the study of a defect in DD-RSH-CAM (with r²SCAN's lattice and size correction) run on antifluorite dipotassium selenide, arsenic-for-selenium substitution (As_Se) finished: DD-RSH-CAM donor transition level below the conduction band minimum = 2.75 eV, DD-RSH-CAM acceptor ionisation energy of the defect, measured from the valence band edge = 3.24 eV, distance of the deepest charge transition level from the closer band edge, calculated with DD-RSH-CAM = 1.68 eV